Calculated properties

r2SCAN meta-GGA gives LuScCoSi2 (C2/m, #12) a ρλ product along the least favorable axis of 76.7 ×10⁻¹⁶ Ω m² and a current spin polarisation P of 29 %.

r2SCAN meta-GGA gives Y2ZrInN (P4/mmm, #123) a ρλ product along the least favorable axis of 23.0 ×10⁻¹⁶ Ω m².